Calculated properties

[r²SCAN with HSE06 band edges] Pr2MoB2O9 (space group P-1), substitutional Si on the B site (Si_B), Wyckoff site 2i, x = 0.24, y = 0.75, z = 0.84: PL FWHM (300 K, hole capture, initial charge 0) = 0.75 eV
[DD-RSH-CAM] cubic lanthanum oxide (space group Ia-3), substitutional S on the O site (S_O) (remark: further charges may be stable): PL FWHM (300 K, hole capture, initial charge -1) = 0.57 eV